First-principles data

crystal, space group, functional, result
TiNaF₄, Pbcn, r2SCAN+U+rVV10, volume of the unit cell (Z = 4) 311.5 Å³
Sn₃Au₈Sr₂Ba, C2/m, r²SCAN, unit cell volume 671.2 Å³; number of atoms in the cell 28
Sr7Sn(BO3)6, R-3, r²SCAN, unit cell volume (hexagonal axes) 1246 Å³; number of formula units Z 3
L11 CuNi, -, r²SCAN, "volume of the conventional unit cell (hexagonal axes, Z = 3) 65.28 Å³"